Simulation summary

Q: What does HSE give for a complex of interstitial hydrogen and a germanium-on-lanthanum substitution in hexagonal La₂O₃ (P-3m1, trigonal) (remark: some electrons of Ge_La–H_i(-3) may be the host's own; the host may rearrange around Ge_La–H_i(-3))?
A: The total magnetic moment in charge state -3 is 1 Bohr magnetons.

Task: estimate the r²SCAN result for ZrCo2P2 (P-3m1).
Answer: volume per atom 13.9 Å³/atom

Q: What does r²SCAN give for Rh₂CoGe₄ (C2/m, monoclinic) (remark: metallic, and in good metals electrons carry most of the heat)?
A: The bulk/shear modulus ratio is 2.14, the P-wave velocity V_P is 4.99 km/s, the transverse wave speed c_T is 2.68 km/s, the Debye sound velocity v_D is 2.99 km/s, the Debye temperature is 353 K and the minimum lattice thermal conductivity κ_min is 0.90 W/(m K).

Task: estimate the PBE0 result for a complex of interstitial hydrogen and a magnesium-on-aluminum substitution in alpha-Al₂O₃.
Answer: (+2/0) defect level above the top of the valence band 0.79 eV and (0/-2) defect level above the top of the valence band 6.41 eV

Task: estimate the r²SCAN+SOC result for a sodium-on-indium substitution in rocksalt InSe (1 in 16).
Answer: DOS near E_F (about ±0.4 eV) 0.395 states/eV per atom

Task: estimate the r²SCAN result for CuYS₂ (Pnma, orthorhombic).
Answer: first-neighbor distance r(Cu–S) 2.29 Å and first-neighbor distance r(Y–S) 2.66 Å

Q: What does r²SCAN+rVV10 give for Ba₆As₂SeS (P2₁/c, monoclinic)?
A: The enthalpy of formation is -1.57 eV atom⁻¹.

Q: What does r²SCAN with HSE06 band edges give for a fluorine-on-sulfur substitution in ZnMg₂S₃ (Cc, monoclinic) (site 4a at 0.38 0.24 0.62, in the growth that favours it most)?
A: The defect formation enthalpy with the Fermi energy at midgap is 1.05 eV.

Task: estimate the r²SCANh result for LaSiN₂F (C222₁, orthorhombic).
Answer: ion-clamped dielectric constant 4.28, frequency of the softest optical mode at the Brillouin-zone center 84 cm⁻¹ and highest zone-centre phonon wavenumber with the longitudinal-optical (LO) correction 960 cm⁻¹

Q: What does r²SCAN give for Sn₄Ti₃Zr₂ (P2₁/c, monoclinic)?
A: The resistivity–mean free path product along the worst axis is 37.1 ×10⁻¹⁶ Ω m².

Task: estimate the r²SCAN+U result for the Mn₃Ca₂O₈ (31-1) surface (C2/m, monoclinic).
Answer: specific surface energy 1.02 J m-2

Q: What does HSE06 + SOC give for Sb₂Te₃ (C2/m, monoclinic)?
A: The thermopower S (undoped, best-conducting direction, 300 K) is 22 uV/K, the thermopower S (undoped, best-conducting direction, 600 K) is -9 uV/K, the thermopower S (undoped, best-conducting direction, 900 K) is -31 uV/K, the undoped Seebeck coefficient along the second-best conducting direction at 300 K is 108 uV/K, the undoped Seebeck coefficient along the second-best conducting direction at 600 K is 11 uV/K and the undoped Seebeck coefficient along the second-best conducting direction at 900 K is -67 uV/K.